DFT results

| compound | symmetry | functional | conventional cell volume (8 atoms) [Å³] | volume per atom [Å³] |
|---|---|---|---|---|
| rocksalt rubidium chloride | #225 | PBEsol | 279.1 | 34.89 |